Simulation summary

Q: What does rev-vdW-DF2 give for PtPdMnO6 (P-31c) (remark: other calculations of this phase find no net moment)?
A: The net moment is 3.00 μB per formula unit.

Task: estimate the r2SCAN+rVV10 result for CuBi3 (Pmna).
Answer: net moment 0.00 μB per formula unit

Task: estimate the r2SCAN+rVV10 result for NpAuCsTe3 (Cmcm).
Answer: net moment 0.00 μB per formula unit

Task: estimate the r2SCAN+rVV10 result for orthorhombic perovskite GaHoO3 (remark: 4f moments left out).
Answer: net moment 0.00 μB per formula unit

Q: What does DFT-PBE give for guanajuatite (Bi2Se3)?
A: The net moment is 0.00 μB per formula unit.

Task: estimate the DFT-PBEsol result for WCuPb2O6 (Fm-3m) (remark: another spin order may be lower).
Answer: net moment 1.0 μB per formula unit

Q: What does r2SCAN+rVV10 give for RhCo3 (P-6m2)?
A: The net moment is 0.00 μB per formula unit.

Task: estimate the r2SCAN+rVV10 result for In2Pt2Sc (P-3m1).
Answer: net moment 0.00 μB per formula unit

Task: estimate the DFT-r2SCAN result for ZnSc8Ti9N18 (C2/m).
Answer: net moment 0.00 μB per formula unit

Task: estimate the DFT-r2SCAN result for PtFe3 (Cmcm).
Answer: net moment 9.2 μB per formula unit

Task: estimate the r2SCAN+rVV10 result for Zn2GeSe4 (I-42m).
Answer: net moment 0.00 μB per formula unit

Q: What does r2SCAN+U+rVV10 give for CoAgTlBr4 (I-4)?
A: The net moment is 3.00 μB per formula unit.

Task: estimate the DFT-PBEsol result for GaCo2Fe (P4/mmm) (remark: other calculations of this phase find no net moment).
Answer: net moment 4.86 μB per formula unit

Q: What does optB86b-vdW give for TaTi2NbO8 (Pmmm) (remark: another spin order may be lower)?
A: The net moment is 1.21 μB per formula unit.

Task: estimate the r2SCAN+rVV10 result for HgAu3Sr2 (Cm).
Answer: net moment 0.00 μB per formula unit

Task: estimate the DFT-PBEsol result for BeNi2Ta (P6_3/mmc).
Answer: net moment 0.00 μB per formula unit

Q: What does DFT-PBEsol give for HfTiAg3 (P4mm)?
A: The net moment is 0.18 μB per formula unit.

Q: What does r2SCANh give for Zn2GeTe4 (I-4)?
A: The net moment is 0.00 μB per formula unit.

Task: estimate the DFT-r2SCAN result for BaIn2O2S2 (P-3m1).
Answer: net moment 0.00 μB per formula unit

Q: What does DFT-r2SCAN give for In2PbSrGe8N14 (P1)?
A: The net moment is 0.00 μB per formula unit.

Q: What does DFT-HSE06 give for Ni3PtCo3 (P6_3/m)?
A: The net moment is 8.92 μB per formula unit.

Q: What does WC give for Pt3Co3FeMn (R-3m) (remark: another spin order may be lower)?
A: The net moment is 11.64 μB per formula unit.

Task: estimate the DFT-r2SCAN result for LaOsTcO6 (P-31c).
Answer: net moment 0.00 μB per formula unit

Q: What does r2SCAN+U give for TiPdO2 (Pm) (remark: the magnetic order is undecided)?
A: The net moment is 0.39 μB per formula unit.

Task: estimate the DFT (LDA) result for VBiTe4 (P2/m) (remark: another spin order may be lower).
Answer: net moment 0.69 μB per formula unit

Task: estimate the r2SCAN+rVV10 result for ZrNi6In2Ga4 (P6/mmm).
Answer: net moment 0.51 μB per formula unit

Q: What does r2SCAN+U give for Cu2TiTa3O11 (Cc) (remark: the magnetic order is undecided)?
A: The net moment is 1.00 μB per formula unit.

Q: What does DFT-r2SCAN give for ZnRhCoV (P4mm)?
A: The net moment is 0.00 μB per formula unit.

Q: What does DFT-HSE06 give for TiCrLiO4 (Imma)?
A: The net moment is 0.00 μB per formula unit.

Task: estimate the DFT-PBE result for Ce3Mn2Ta2O12 (P1).
Answer: net moment 0.00 μB per formula unit

Q: What does TPSS give for Bi2RuFeO6 (R3) (remark: another spin order may be lower)?
A: The net moment is 4.03 μB per formula unit.

Q: What does DFT-HSE06 give for Ti5O25As6 (R-3)?
A: The net moment is 0.00 μB per formula unit.